Simulation summary

1. Pb6SeTe5 (Pmmm), neutral Pb vacancy (site 1 of 4), 24-atom cell: r²SCAN average outward displacement of the defect's nearest neighbors 0.048 Å, largest displacement of a host atom 0.264 Å